NbTiCa<sub>2</sub>O<sub>6</sub> (P2<sub>1</sub>/c) / r2SCAN+rVV10, from the Fermi surface / direction-averaged plasma frequency: 3.21 eV
Ni<sub>2</sub>Te (P6<sub>3</sub>/mmc) / r2SCAN, from the Fermi surface / direction-averaged plasma frequency: 5.66 eV
SnIn<sub>3</sub> (Pm-3m) / r2SCAN, from the Fermi surface / direction-averaged plasma frequency: 9.93 eV